Simulation summary

Hg4SeS3 in Pmm2 | Stillinger-Weber (force field) | unit cell volume 206.7 Å³ | number of formula units Z 1
ZnCoHf4 in P4/mmm | MACE-MPA-0 (machine-learned potential) | unit-cell volume (6 atoms) 111.9 Å³
HgZn4SeTe4 in I-4 | HSE06 hybrid DFT | conventional cell volume 576.7 Å³ | number of formula units Z 2
Ag4SF2 in I4/mmm | rev-vdW-DF2 | unit cell volume 268.0 Å³ | number of formula units Z 2 | volume per atom 19.14 Å³
PdRbSb in Cmcm | r²SCAN+rVV10 | unit cell volume 840.0 Å³ | number of formula units Z 8 | volume per atom 35.00 Å³
AgLaOSe in P4/nmm | DFT-LDA | unit cell volume 150.7 Å³ | number of atoms in the cell 8
CuRh2Pr2 in C2/c | r2SCAN meta-GGA | cell volume V 418.2 Å³ | number of atoms in the cell 20 | volume per atom 20.91 Å³
CoAl(B3O7)(OH) in Pna21 | r2SCAN meta-GGA | volume of the unit cell 742.0 Å³ | number of atoms in the cell 56
HgCdS2 in P3m1 | DFT (PBEsol) | volume of the unit cell 302.3 Å³ | number of formula units Z 3
WZr4C5 in R-3m | DFT (PBEsol) | conventional cell volume (hexagonal axes) 364.4 Å³ | number of atoms in the cell 30
ordered PbHf0.5Ti0.5O3 in Imm2 | DFT (PBE) | unit cell volume 275.5 Å³ | number of atoms in the cell 20
RbRhS2 in R3m | PET-OMAD-S (machine-learned potential) | volume of the unit cell (hexagonal axes) 246.2 Å³ | number of atoms in the cell 12